Compound & Symmetry & Functional & Unit cell volume (12 atoms) [Å³] \\
\hline
HfTi₄NbN₆ & P4/mmm & PBEsol & 119.2 \\